DFT results

formula	space group	functional	bulk modulus [GPa]
niobium chromium nitride Nb3Cr3N	Fd-3m	r2SCAN meta-GGA	214